Computed values

LDA gives smithsonite (zinc(II) carbonate) (R-3c) a unit cell volume (hexagonal axes, Z = 6) of 270.8 Å³.
r2SCAN gives NSSc2 (R-3m) a unit cell volume (hexagonal axes, Z = 3) of 171.8 Å³.
PBEsol predicts that Po3TeY4 (Pm-3m) has a unit cell volume of 239.6 Å³ and a number of atoms in the cell of 8.
r²SCAN+D3(BJ) predicts that CaLi2S2 (P-3m1) has a unit cell volume (Z = 1) of 90.22 Å³.
r²SCAN+rVV10 gives Bi5ClSr8 (I-4) a unit cell volume of 1016 Å³ and a number of formula units Z of 2.
r2SCAN gives Ag2Au8V (P-1) a unit cell volume (Z = 1) of 190.3 Å³.
OFR2 gives HfO3Zn (Pnma) a unit cell volume of 222.8 Å³ and a number of atoms in the cell of 20.
r2SCAN predicts that BiCmV6O18 (P1) has a unit cell volume of 400.1 Å³ and a number of atoms in the cell of 26.
r2SCAN gives Li2P2Pt (P4/mbm) a unit cell volume of 149.4 Å³, a number of formula units Z of 2 and a volume per atom of 14.94 Å³.
r2SCAN gives half-Heusler MgPtSb a unit cell volume of 248.6 Å³, a number of atoms in the cell of 12 and a volume per atom of 20.71 Å³.
r²SCAN+U+rVV10 gives F7KMnZr (C2/m) a unit cell volume (Z = 4) of 568.4 Å³.
r2SCAN gives Fe4NiP (P4/mcc) a unit cell volume (12 atoms) of 140.3 Å³.
PBEsol gives Co4Pd (P-3m1) a unit cell volume of 113.9 Å³, a number of atoms in the cell of 10 and a volume per atom of 11.39 Å³.
optB88-vdW predicts that WAl (P63/mmc) has a unit cell volume (4 atoms) of 62.45 Å³ and a volume per atom of 15.61 Å³.
vdW-DF-cx predicts that Mg2STe4Zn3 (R3m) has a unit cell volume (hexagonal axes) of 881.9 Å³ and a number of atoms in the cell of 30.
r²SCAN+U predicts that Rb2CoPdO4 (Amm2) has a unit cell volume of 327.8 Å³ and a number of atoms in the cell of 16.